monoclinic Ca2Ir2InSn3 in Cm, (001) slab, Sn termination above CaIr and Sn
functional: r²SCAN
work function: 4.2 eV

tetragonal Sr5AgGa2 in I4/mcm, (001) slab, 2 Sr termination above SrGa2
functional: r²SCAN
work function: 2.7 eV

hexagonal Mn5FeGe3 in P6_3/mcm, (11-20) slab
functional: r²SCAN
work function: 4.5 eV

tetragonal Mg4RhCu in I422, (100) slab, RhCu termination above 2 Mg
functional: r²SCAN
work function: 4.1 eV

tetragonal Mg4CuZn in I422, (100) slab, 9.8 Å thick
functional: r²SCAN
work function: 3.6 eV

hcp tin in P6_3/mmc, (10-11) slab, 10.2 Å thick
functional: HSE
work function: 4.2 eV
lab value: Sn (phase not stated): work function 4.42 eV (relatively uncertain value, contact potential difference)

orthorhombic Sc5As2Se in Pnma, (100) slab, half a layer of Sc termination above 2 As
functional: r²SCAN
work function: 3.1 eV

hexagonal CeGa2 in P6/mmm, (10-10) slab, Ga termination above Ce
functional: r²SCAN
work function: 4.6 eV

L12 Pd3Sn in Pm-3m, (111) surface, ending in Pd3Sn over Pd3Sn
functional: r²SCAN
work function: 4.7 eV

Pd3AuZn4 in P4/mmm, (110) surface, 10.2 Å film
functional: BEEF-vdW
work function: 4.8 eV

Ni3In2S2 in R-3m, (0001) surface, ending in half a plane of In over S
functional: r²SCAN
work function: 4.8 eV

kagome Fe3Sn2, (10-11) slab, Sn termination above Fe
functional: r²SCAN
work function: 4.6 eV

thiospinel CuZr2S4, (100) slab, half a layer of Cu termination above Zr2S4
functional: r²SCAN
work function: 4.2 eV

orthorhombic CaV4O10 in Pmm2, (010) slab, half a layer of O termination above VO
functional: r²SCAN
work function: 6.8 eV

V in Im-3m, (110) surface
functional: r²SCAN
work function: 4.9 eV
lab value: V (Im-3m): work function 4.3 eV (bulk)

rhombohedral Ba6Ga5N in R-3c, (0001) slab, half a layer of N termination above Ga
functional: r²SCAN
work function: 2.4 eV

hexagonal Zr2InN in P6_3/mmc, (10-10) slab, half a layer of N termination above Zr2In
functional: r²SCAN
work function: 3.9 eV

monoclinic CoPt3Ni2 in C2/m, (100) slab, 19.4 Å thick
functional: r2SCAN+rVV10
work function: 5.1 eV

tetragonal Ca5Zn3 in I4/mcm, (110) slab, Zn termination above 2 Ca
functional: r²SCAN
work function: 3.2 eV

Ca3Ir4Ge4 in I-43m, (100) surface, ending in half a plane of Ca over 2 Ir
functional: r²SCAN
work function: 2.8 eV

orthorhombic Pd4Ag3 in Immm, (017) slab
functional: r²SCAN
work function: 4.9 eV

NiP in P63/mmc, (20-23) surface, no spin
functional: r²SCAN
work function: 5.3 eV

tetragonal Au3Ag2 in I4/mmm, (110) slab, 4.0 Å thick
functional: r2SCAN+SOC
remark: doubtful
work function: 5.0 eV

ScRu2Bi in Fm-3m, (110) surface, 9.1 Å film
functional: HSE12s+SOC
work function: 3.9 eV